Simulation summary

AgInHfTe3 (space group P21/m) by r2SCAN+rVV10 → average Bader charge of Ag 0.02 e, average Bader charge of In 0.58 e, average Bader charge of Hf 1.81 e, average Bader charge of Te -0.81 e
orthorhombic La₂Al₂Ge (space group Cmcm) by r2SCAN → average Bader charge of La 1.28 e, average Bader charge of Al -0.23 e, average Bader charge of Ge -2.10 e
orthorhombic YRh₄Si₂ (space group Pnma) by r2SCAN → average Bader charge of Y 1.75 e, average Bader charge of Rh -0.78 e, average Bader charge of Si 0.69 e
orthorhombic AgCuRuO₄ (space group Imma) by r2SCAN+U → average Bader charge of Ag 0.78 e, average Bader charge of Cu 1.17 e, average Bader charge of Ru 2.05 e, average Bader charge of O -1.00 e
monoclinic La₃Pd₄Sn₇ (space group C2/m) by r2SCAN → average Bader charge of La 1.50 e, average Bader charge of Pd -0.95 e, average Bader charge of Sn -0.10 e
cubic ordered SrTa₀.₅Nb₀.₅O₃ (space group Fm3̄m) by r2SCAN → average Bader charge of Sr 1.63 e, average Bader charge of Ta 2.69 e, average Bader charge of Nb 2.39 e, average Bader charge of O -1.39 e
triclinic KAuI₆ (space group P1̄) by r2SCAN+rVV10 → average Bader charge of K 0.85 e, average Bader charge of Au 0.13 e, average Bader charge of I -0.16 e
orthorhombic MgNiAs (space group Pnma) by r2SCAN → average Bader charge of Mg 1.65 e, average Bader charge of Ni -0.33 e, average Bader charge of As -1.32 e
triclinic Cu₂Mo₃Se₄ (space group P1̄) by r2SCAN → average Bader charge of Cu 0.22 e, average Bader charge of Mo 0.79 e, average Bader charge of Se -0.70 e
C11H15ClN2O2 (space group P21/m) by r2SCAN+rVV10 → average Bader charge of C 0.12 e, average Bader charge of H 0.07 e, average Bader charge of O -0.53 e, average Bader charge of N -0.51 e, average Bader charge of Cl -0.26 e
tetragonal Y₂PdZn₃Al₄ (space group P4̄m2) by r2SCAN → average Bader charge of Y 1.65 e, average Bader charge of Pd -2.08 e, average Bader charge of Zn -1.67 e, average Bader charge of Al 0.95 e
triclinic Ti₂O(PO₄)₂ (space group P1̄) by r2SCAN → average Bader charge of Ti 2.39 e, average Bader charge of P 3.91 e, average Bader charge of O -1.40 e